Computed values

Crystal	Space group	Case	lab value	Theory	Remark	ΔEf [eV per atom]
PtNa2H4	P4/mmm, No. 123	-	-	DFT-r2SCAN	-	-0.45
MnK4SbCl3	P4/nmm, No. 129	-	-	DFT-PBE	-	-1.41
Mo2Ta3N2	I4/mmm, No. 139	-	-	DFT-r2SCAN	-	-0.77
rock salt boron phosphide	-	-	BP (cubic, F-43m): formation enthalpy = -115.5 kJ/mol (298 K)	SevenNet-l3i5 (machine-learned potential)	-	0.77
TaMn6Ir6	Cmmm	-	-	DFT-r2SCAN	-	-0.48
yttrium platinum antimonide	P6_3mc, No. 186	non-spin-polarized	-	DFT-PBE	-	-1.17
TiBiSbO6	P312, No. 149	-	-	r2SCAN+rVV10	-	-2.15
iron(III) oxybromide	Pmmn, No. 59	-	-	r2SCAN+rVV10	-	-1.25
Cu2SrS2	P-3m1, No. 164	-	-	DFT-HSE06	-	-1.10
ordered TlI0.5Br0.5	Fm-3m, No. 225	-	-	HSE06+D3	-	-0.77
ZnMg2O3	P-3m1, No. 164	-	-	DFT-PBE	doubtful: it includes the strain energy of another functional's geometry	-2.14
YCoNi2B2	Cmmm	-	-	DFT-PBE	-	-0.48
La2SCl2	P-3m1, No. 164	-	-	DFT-PBE	-	-2.22
YScAl2N4	P4mm	-	-	DFT (LDA)	doubtful: it includes the strain energy of another functional's geometry	-1.74
Mg7H12F2	P2/m, No. 10	-	-	DFT-HSE06	-	-0.71
RhLaP	I4_1md, No. 109	-	-	DFT-r2SCAN	-	-1.40